Calculated properties

Calculations on Ag3In2(PO4)3 (space group C2/c) (at 300 K) with r²SCAN yield a lattice thermal conductivity (k_L) of 0.87 W/(m·K), a k_L (no isotope scattering) of 0.87 W/(m·K), a polycrystalline lattice thermal conductivity (100 nm grain size) of 0.84 W/(m·K), a phononic thermal diffusivity of 0.36 mm²/s, a C_V of 2.38 MJ/(m³ K) and a heat-capacity-weighted anharmonic linewidth (% of frequency) of 6.0.